Calculated properties

Compound, Space group, System, Theory, HSE06 adsorption energy of CO [eV]
LaZn2PN4, I-42m, "(001) surface, slab: large", the study of adsorption in HSE06 (starting from r2SCAN's structures), -1.33